Formula & Symmetry & Case & Theory & Remark & Result \\
\hline
tin sulfide Sn$_{5}$S$_{6}$ & P$\bar{1}$ & - & r²SCAN & - & shear modulus 9 GPa; Young's modulus 24 GPa \\
intermetallic Ta$_{5}$NbMo$_{6}$ & Immm & - & r²SCAN & - & enthalpy of formation -0.19 eV per atom \\
CH$_{4}$N$_{2}$O & Pnma & - & r²SCAN+D3(BJ) & doubtful & CBM effective mass 0.93 mₑ \\
Au(100) grown on AgAuF$_{4}$(101) & - & - & r²SCAN+rVV10 & - & shortest nearest-neighbour distance across the interface 2.18 Å; interface dipole barrier -2.07 eV \\
NbFeRh2 & P4/mmm & - & r²SCAN & - & enthalpy of formation -0.40 eV per atom \\
intermetallic LaInBi$_{2}$ & P2$_{1}$/m & spin-orbit: if heavy & the bands' velocities (r²SCAN, with PBEsol's spin-orbit correction) & - & unscreened plasma frequency (r2SCAN, spin-orbit corrected where applicable) 3.24 eV \\
Al$_{2}$Ir$_{2}$MnNi$_{2}$Ti & P$\bar{4}$m2 & - & r²SCAN with spin–orbit coupling & - & magnetic anisotropy energy density -0.12 MJ/m³; E$_{MCA}$ -0.027 meV per magnetic atom; spin magnetisation 0.53 T \\
calcium aluminum gallium oxide CaAlGa$_{3}$O$_{7}$ & P1 & ε_[010] = +2%, uniaxial & CHGNet 0.3.0 (machine-learned potential) & - & frequency of the lowest Γ-point optical mode (negative values denote imaginary frequencies) 77.51 cm⁻¹ \\
Cd$_{2}$K$_{2}$O$_{6}$Po & C2/m & - & r²SCAN & - & hull distance 0.0 meV per atom; cohesive energy 3.40 eV per atom; mass per unit volume 5.59 g/cc; formation energy with SOC -1.241 eV per atom \\
barium palladium oxide Ba$_{2}$PdO$_{3}$ & Immm & (110) facet, terminated by a half layer of O over Ba$_{2}$PdO$_{2}$, from the bulk band edges & HSE & - & VBM depth below vacuum 4.38 eV \\
copper nickel oxide CuNiO$_{2}$ & C2/m & - & r²SCAN+U & - & shear modulus 70 GPa; Young's modulus 185 GPa \\
intermetallic UCuGa(11$\bar{2}$0) & P6$_{3}$/mmc & 9.1-Å-thick slab & GGA-PBEsol & - & density of states N(E) averaged over approximately E$_{F}$ ± 0.2 eV 1.584 states/eV per atom; spin polarization P close to the Fermi level 49.10 %; largest atomic spin magnetic moment 2.206 μB \\
sodium cerium neptunium chloride Na$_{2}$CeNpCl$_{8}$ & P$\bar{1}$ & - & r²SCAN+U shifted to the HSE06 gap & - & principal refractive index at 589 nm (39° from a) 1.63; index of refraction at 48° to the b-axis for a wavelength of 589 nm 1.69; principal refractive index at 589 nm (axis inclined 26° to c) 1.71 \\
Fe2NiAl & F-43m & - & r²SCAN & - & reflectance at a wavelength of 450 nm 60 %; reflectance at a wavelength of 550 nm 51 %; reflectance at a wavelength of 633 nm 56 %; reflectance at a wavelength of 650 nm 56 % \\
CuGa5S8 & P-42m & - & r²SCAN & - & longitudinal e$_{max}$ 0.11 C m⁻²; largest longitudinal piezoelectric modulus d 1.4 pC/N; maximum shear piezoelectric coefficient d 3.0 pC/N; absolute hydrostatic piezoelectric constant d$_{h}$ 0.0 pC/N; maximum longitudinal piezoelectric voltage coefficient g$_{33}$* 16.2 mV m/N; max. thickness-mode k² 0.1 % \\
rock salt MgO & - & fluorine-aluminum pair (F$_{\mathrm{O}}$–Al$_{\mathrm{Mg}}$) & HSE & - & pair binding energy (isolated defects minus complex) for Al$_{\mathrm{Mg}}^{+}$ + F$_{\mathrm{O}}^{+}$ ⇌ (Al$_{\mathrm{Mg}}$–F$_{\mathrm{O}}$)$^{2+}$ -0.58 eV; pair binding energy (isolated defects minus complex) for Al$_{\mathrm{Mg}}^{+}$ + F$_{\mathrm{O}}^{+}$ + 2 e⁻ ⇌ (Al$_{\mathrm{Mg}}$–F$_{\mathrm{O}}$)$^{0}$ 0.67 eV \\
HfCo4Au & F-43m & - & r²SCAN with spin–orbit coupling & - & μ$_{orb}$ of Hf (spins ∥ a) -0.026 μB; μ$_{orb}$ of Co (spins ∥ a) 0.088 μB; μ$_{orb}$ of Au (spins ∥ a) -0.005 μB \\
yttrium cobalt arsenide YCo$_{4}$As$_{2}$ & P4$_{2}$/mnm & - & r²SCAN & - & m(Y) -0.04 μB; m(Co) 1.62 μB \\
O$_{3}$SZn$_{4}$ & I$\bar{4}$2m & - & r²SCAN & - & highest infrared-active longitudinal optical mode frequency 526 cm⁻¹ \\
yttrium zinc sulfide Y$_{2}$ZnS$_{4}$ & Fd$\bar{3}$m & - & r²SCAN & - & principal component of the electric field gradient at the yttrium site 2.03 ×10²¹ V/m²; asymmetry parameter η of the Y EFG tensor 0.00; principal component of the electric field gradient at the zinc site 0.00 ×10²¹ V/m²; principal component of the electric field gradient at the sulfur site 6.86 ×10²¹ V/m²; asymmetry parameter η of the S EFG tensor 0.00; magnitude of C$_{Q}$(S) 11.5 MHz \\
B$_{9}$HgRb$_{2}$Se$_{9}$ & P$\bar{1}$ & - & r²SCAN & - & electron mass 9° off the [1$\bar{1}$1] direction 0.63 mₑ; electron mass 12° off the [10$\bar{1}$] direction 0.77 mₑ; effective mass of electrons (19° from the normal to the a–c plane) 0.99 mₑ \\
I4/mmm Pt2Si(101) on Imm2 Cu2SnTe3(010) & - & - & r²SCAN+rVV10 & - & ideal work of separation 1.01 J/m²; shortest nearest-neighbour distance across the interface 2.31 Å; ΔΦ (Pt$_{2}$Si relative to Cu$_{2}$SnTe$_{3}$) 0.54 eV \\
intermetallic EuPt$_{4}$Ag & F$\bar{4}$3m & - & PET-OMat-S (machine-learned potential) & not the ground state; without LO-TO splitting & maximum zone-center phonon frequency (no LO-TO splitting) 221 cm⁻¹ \\
gold copper fluoride AuCuF$_{6}$ & P2$_{1}$/c & - & PBEsol+DMFT & - & largest screened d-shell local moment in the paramagnetic phase 0.339 μB; maximum equal-time d-shell moment 0.983 μB \\